According to r²SCAN, Sr4RuPd (space group C2/c) has a √⟨v_F²⟩ of 3.29 10⁵ m/s, an unscreened plasma frequency along a of 2.14 eV, a b-axis plasma frequency of 1.52 eV and a plasma frequency for light polarized along c of 2.94 eV. At the r²SCAN level, WB4 (space group P63/mmc) shows a √⟨v_F²⟩ of 6.06 10⁵ m/s, an unscreened plasma frequency along a of 2.25 eV, a b-axis plasma frequency of 2.25 eV and a plasma frequency for light polarized along c of 4.81 eV.